Computed values

Calculations on Tl2SrInI6 (R3) with r2SCAN+rVV10 yield a V/N of 44.3 A^3/atom.
Calculations on Ca2AgAl7 (P-4m2) with DFT-r2SCAN yield a V/N of 20.7 A^3/atom.
With DFT-r2SCAN, we obtain for ordered SrPd2Ga1.5Al0.5 (P-4m2) a V/N of 19.9 A^3/atom.
With DFT-r2SCAN, we obtain for Ca2MgNP (P4/mmm) a V/N of 18.7 A^3/atom.